{"compound": "amorphous Hf46Al38Si16 oxide", "method": "r2SCAN+rVV10", "remark": "a learned potential made the glass; this method failed its lab check; its conductivities tend to be low", "Allen-Feldman thermal conductivity (600 K) [W/(m K)]": 1.01}
{"compound": "Ge0.87Si0.13Ox glass", "method": "r2SCAN+rVV10", "remark": "a learned potential made the glass; this method failed its lab check; its conductivities tend to be low", "Allen-Feldman thermal conductivity (600 K) [W/(m K)]": 0.633}
{"compound": "amorphous Hf63Si27Ta10 oxide", "method": "r2SCAN+rVV10", "remark": "a learned potential made the glass; this method failed its lab check; its conductivities tend to be low", "Allen-Feldman thermal conductivity (600 K) [W/(m K)]": 0.783}
{"compound": "B0.41Al0.4Si0.19O1.6 glass", "method": "r2SCAN+rVV10", "remark": "a learned potential made the glass; this method failed its lab check; its conductivities tend to be low", "Allen-Feldman thermal conductivity (100 K) [W/(m K)]": 0.405, "Allen-Feldman thermal conductivity (150 K) [W/(m K)]": 0.582, "Allen-Feldman thermal conductivity (200 K) [W/(m K)]": 0.711, "Allen-Feldman thermal conductivity (250 K) [W/(m K)]": 0.806, "Allen-Feldman thermal conductivity (400 K) [W/(m K)]": 0.976, "Allen-Feldman thermal conductivity (500 K) [W/(m K)]": 1.04}
{"compound": "amorphous In66Sn20Mg14 oxide", "method": "r2SCAN+rVV10", "remark": "a learned potential made the glass; this method failed its lab check; its conductivities tend to be low", "Allen-Feldman thermal conductivity (100 K) [W/(m K)]": 0.434, "Allen-Feldman thermal conductivity (150 K) [W/(m K)]": 0.578, "Allen-Feldman thermal conductivity (200 K) [W/(m K)]": 0.680, "Allen-Feldman thermal conductivity (250 K) [W/(m K)]": 0.750, "Allen-Feldman thermal conductivity (400 K) [W/(m K)]": 0.858, "Allen-Feldman thermal conductivity (500 K) [W/(m K)]": 0.890}
{"compound": "Ge0.35Te0.27Se0.38 glass", "method": "r2SCAN+rVV10", "remark": "a learned potential made the glass; this method failed its lab check; its conductivities tend to be low", "Allen-Feldman thermal conductivity (100 K) [W/(m K)]": 0.126, "Allen-Feldman thermal conductivity (150 K) [W/(m K)]": 0.133, "Allen-Feldman thermal conductivity (200 K) [W/(m K)]": 0.136, "Allen-Feldman thermal conductivity (250 K) [W/(m K)]": 0.138, "Allen-Feldman thermal conductivity (400 K) [W/(m K)]": 0.140, "Allen-Feldman thermal conductivity (500 K) [W/(m K)]": 0.140}
{"compound": "amorphous Al90Mg10 oxynitride with 50% N", "method": "r2SCAN+rVV10", "remark": "a learned potential made the glass; this method failed its lab check; its conductivities tend to be low", "Allen-Feldman thermal conductivity (600 K) [W/(m K)]": 1.84}
{"compound": "amorphous Sb19Ge18Se45Te18", "method": "r2SCAN+rVV10", "remark": "a learned potential made the glass; this method failed its lab check; its conductivities tend to be low", "Allen-Feldman thermal conductivity (100 K) [W/(m K)]": 0.128, "Allen-Feldman thermal conductivity (150 K) [W/(m K)]": 0.134, "Allen-Feldman thermal conductivity (200 K) [W/(m K)]": 0.137, "Allen-Feldman thermal conductivity (250 K) [W/(m K)]": 0.138, "Allen-Feldman thermal conductivity (400 K) [W/(m K)]": 0.139, "Allen-Feldman thermal conductivity (500 K) [W/(m K)]": 0.140}
{"compound": "Sb0.36Te0.34Se0.3 glass", "method": "r2SCAN+rVV10", "remark": "a learned potential made the glass; this method failed its lab check; its conductivities tend to be low", "Allen-Feldman thermal conductivity (100 K) [W/(m K)]": 0.155, "Allen-Feldman thermal conductivity (150 K) [W/(m K)]": 0.162, "Allen-Feldman thermal conductivity (200 K) [W/(m K)]": 0.165, "Allen-Feldman thermal conductivity (250 K) [W/(m K)]": 0.167, "Allen-Feldman thermal conductivity (400 K) [W/(m K)]": 0.168, "Allen-Feldman thermal conductivity (500 K) [W/(m K)]": 0.169}
{"compound": "Te-Si glass (20 at.% Si, balance Te)", "method": "r2SCAN+rVV10", "remark": "a learned potential made the glass; this method failed its lab check; its conductivities tend to be low", "Allen-Feldman thermal conductivity (600 K) [W/(m K)]": 0.113}
{"compound": "Si-N-B glass (11 at.% N and 10 at.% B, balance Si, ρ = 2.330 g/cm³)", "method": "r2SCAN+rVV10", "remark": "a learned potential made the glass; this method failed its lab check; its conductivities tend to be low", "Allen-Feldman thermal conductivity (100 K) [W/(m K)]": 0.442, "Allen-Feldman thermal conductivity (150 K) [W/(m K)]": 0.589, "Allen-Feldman thermal conductivity (200 K) [W/(m K)]": 0.674, "Allen-Feldman thermal conductivity (250 K) [W/(m K)]": 0.724, "Allen-Feldman thermal conductivity (400 K) [W/(m K)]": 0.791, "Allen-Feldman thermal conductivity (500 K) [W/(m K)]": 0.808}
{"compound": "amorphous Ge8Se65Te27", "method": "r2SCAN+rVV10", "remark": "a learned potential made the glass; this method failed its lab check; its conductivities tend to be low", "Allen-Feldman thermal conductivity (600 K) [W/(m K)]": 0.131}
{"compound": "amorphous Hf62La38 oxynitride with 47% N", "method": "r2SCAN+rVV10", "remark": "a learned potential made the glass; this method failed its lab check; its conductivities tend to be low", "Allen-Feldman thermal conductivity (100 K) [W/(m K)]": 0.403, "Allen-Feldman thermal conductivity (150 K) [W/(m K)]": 0.528, "Allen-Feldman thermal conductivity (200 K) [W/(m K)]": 0.619, "Allen-Feldman thermal conductivity (250 K) [W/(m K)]": 0.684, "Allen-Feldman thermal conductivity (400 K) [W/(m K)]": 0.785, "Allen-Feldman thermal conductivity (500 K) [W/(m K)]": 0.816}
{"compound": "amorphous Ti82La18 oxide", "method": "r2SCAN+rVV10", "remark": "a learned potential made the glass; this method failed its lab check; its conductivities tend to be low", "Allen-Feldman thermal conductivity (600 K) [W/(m K)]": 1.25}
{"compound": "Ta0.38Al0.36Ti0.26O2.01 glass", "method": "r2SCAN+rVV10", "remark": "a learned potential made the glass; this method failed its lab check; its conductivities tend to be low", "Allen-Feldman thermal conductivity (100 K) [W/(m K)]": 0.386, "Allen-Feldman thermal conductivity (150 K) [W/(m K)]": 0.558, "Allen-Feldman thermal conductivity (200 K) [W/(m K)]": 0.687, "Allen-Feldman thermal conductivity (250 K) [W/(m K)]": 0.783, "Allen-Feldman thermal conductivity (400 K) [W/(m K)]": 0.949, "Allen-Feldman thermal conductivity (500 K) [W/(m K)]": 1.00}
{"compound": "Al0.74Hf0.26O1.63 glass", "method": "r2SCAN+rVV10", "remark": "a learned potential made the glass; this method failed its lab check; its conductivities tend to be low", "Allen-Feldman thermal conductivity (100 K) [W/(m K)]": 0.411, "Allen-Feldman thermal conductivity (150 K) [W/(m K)]": 0.646, "Allen-Feldman thermal conductivity (200 K) [W/(m K)]": 0.835, "Allen-Feldman thermal conductivity (250 K) [W/(m K)]": 0.979, "Allen-Feldman thermal conductivity (400 K) [W/(m K)]": 1.23, "Allen-Feldman thermal conductivity (500 K) [W/(m K)]": 1.31}
{"compound": "amorphous Si40N35H25 at 2.564 g/cm³", "method": "r2SCAN+rVV10", "remark": "a learned potential made the glass; this method failed its lab check; its conductivities tend to be low", "Allen-Feldman thermal conductivity (600 K) [W/(m K)]": 1.22}
{"compound": "Ta0.52Ge0.48O2.26 glass", "method": "r2SCAN+rVV10", "remark": "a learned potential made the glass; this method failed its lab check; its conductivities tend to be low", "Allen-Feldman thermal conductivity (100 K) [W/(m K)]": 0.331, "Allen-Feldman thermal conductivity (150 K) [W/(m K)]": 0.430, "Allen-Feldman thermal conductivity (200 K) [W/(m K)]": 0.498, "Allen-Feldman thermal conductivity (250 K) [W/(m K)]": 0.547, "Allen-Feldman thermal conductivity (400 K) [W/(m K)]": 0.637, "Allen-Feldman thermal conductivity (500 K) [W/(m K)]": 0.668}
{"compound": "SiN glass (atomic ratio Si:N = 70:30, ρ = 2.320 g/cm³)", "method": "r2SCAN+rVV10", "remark": "a learned potential made the glass; this method failed its lab check; its conductivities tend to be low", "Allen-Feldman thermal conductivity (600 K) [W/(m K)]": 0.874}
{"compound": "amorphous Hf31La24Sr24Al21 oxide", "method": "r2SCAN+rVV10", "remark": "a learned potential made the glass; this method failed its lab check; its conductivities tend to be low", "Allen-Feldman thermal conductivity (600 K) [W/(m K)]": 0.779}
{"compound": "zirconium hafnium oxide glass (Hf/(Zr+Hf) = 0.08)", "method": "r2SCAN+rVV10", "remark": "a learned potential made the glass; this method failed its lab check; its conductivities tend to be low", "Allen-Feldman thermal conductivity (600 K) [W/(m K)]": 1.21}
{"compound": "Al0.65Si0.19La0.16O1.59 glass", "method": "r2SCAN+rVV10", "remark": "a learned potential made the glass; this method failed its lab check; its conductivities tend to be low", "Allen-Feldman thermal conductivity (600 K) [W/(m K)]": 1.23}
{"compound": "Nb0.55Si0.45O2.27 glass", "method": "r2SCAN+rVV10", "remark": "a learned potential made the glass; the cells have voids; this method failed its lab check; its conductivities tend to be low", "Allen-Feldman thermal conductivity (600 K) [W/(m K)]": 0.825}
{"compound": "Ge0.34As0.29Se0.37 glass", "method": "r2SCAN+rVV10", "remark": "a learned potential made the glass; this method failed its lab check; its conductivities tend to be low", "Allen-Feldman thermal conductivity (100 K) [W/(m K)]": 0.165, "Allen-Feldman thermal conductivity (150 K) [W/(m K)]": 0.177, "Allen-Feldman thermal conductivity (200 K) [W/(m K)]": 0.182, "Allen-Feldman thermal conductivity (250 K) [W/(m K)]": 0.185, "Allen-Feldman thermal conductivity (400 K) [W/(m K)]": 0.188, "Allen-Feldman thermal conductivity (500 K) [W/(m K)]": 0.189}
{"compound": "Ga0.19Se0.81 glass", "method": "r2SCAN+rVV10", "remark": "a learned potential made the glass; this method failed its lab check; its conductivities tend to be low", "Allen-Feldman thermal conductivity (100 K) [W/(m K)]": 0.135, "Allen-Feldman thermal conductivity (150 K) [W/(m K)]": 0.143, "Allen-Feldman thermal conductivity (200 K) [W/(m K)]": 0.146, "Allen-Feldman thermal conductivity (250 K) [W/(m K)]": 0.148, "Allen-Feldman thermal conductivity (400 K) [W/(m K)]": 0.150, "Allen-Feldman thermal conductivity (500 K) [W/(m K)]": 0.151}
{"compound": "Zr0.92La0.08O1.96 glass", "method": "r2SCAN+rVV10", "remark": "a learned potential made the glass; this method failed its lab check; its conductivities tend to be low", "Allen-Feldman thermal conductivity (600 K) [W/(m K)]": 1.16}
{"compound": "boron-hydrogen glass (59 at.% B and 41 at.% H, ρ = 1.820 g/cm³)", "method": "r2SCAN+rVV10", "remark": "a learned potential made the glass; the glass is under strong stress; this method failed its lab check; its conductivities tend to be low", "Allen-Feldman thermal conductivity (600 K) [W/(m K)]": 1.09}
{"compound": "Al0.73Zr0.1Si0.09Li0.08O1.51 glass", "method": "r2SCAN+rVV10", "remark": "a learned potential made the glass; this method failed its lab check; its conductivities tend to be low", "Allen-Feldman thermal conductivity (600 K) [W/(m K)]": 1.57}
{"compound": "amorphous Bi41La30W19Te10 oxide", "method": "r2SCAN+rVV10", "remark": "a learned potential made the glass; this method failed its lab check; its conductivities tend to be low", "Allen-Feldman thermal conductivity (100 K) [W/(m K)]": 0.272, "Allen-Feldman thermal conductivity (150 K) [W/(m K)]": 0.343, "Allen-Feldman thermal conductivity (200 K) [W/(m K)]": 0.392, "Allen-Feldman thermal conductivity (250 K) [W/(m K)]": 0.427, "Allen-Feldman thermal conductivity (400 K) [W/(m K)]": 0.481, "Allen-Feldman thermal conductivity (500 K) [W/(m K)]": 0.497}
{"compound": "amorphous As19Se81", "method": "r2SCAN+rVV10", "remark": "a learned potential made the glass; this method failed its lab check; its conductivities tend to be low", "Allen-Feldman thermal conductivity (600 K) [W/(m K)]": 0.142}
{"compound": "Si0.87Mg0.13O1.87 glass", "method": "r2SCAN+rVV10", "remark": "a learned potential made the glass; the cells have voids; this method failed its lab check; its conductivities tend to be low", "Allen-Feldman thermal conductivity (600 K) [W/(m K)]": 1.10}
{"compound": "silicon-carbon-nitrogen-hydrogen glass (46 at.% Si, 14 at.% C, 13 at.% N and 27 at.% H, ρ = 2.032 g/cm³)", "method": "r2SCAN+rVV10", "remark": "a learned potential made the glass; this method failed its lab check; its conductivities tend to be low", "Allen-Feldman thermal conductivity (100 K) [W/(m K)]": 0.290, "Allen-Feldman thermal conductivity (150 K) [W/(m K)]": 0.407, "Allen-Feldman thermal conductivity (200 K) [W/(m K)]": 0.485, "Allen-Feldman thermal conductivity (250 K) [W/(m K)]": 0.539, "Allen-Feldman thermal conductivity (400 K) [W/(m K)]": 0.626, "Allen-Feldman thermal conductivity (500 K) [W/(m K)]": 0.654}